Calculated properties

Formula; Symmetry; Method; Result
OZr₂; P3̄m1, No. 164; HISS; "unit-cell volume 47.46 Å³; number of formula units Z 1"
NaKNb2O6; R3; LDA; unit-cell volume (hexagonal axes, 30 atoms) 364.5 Å³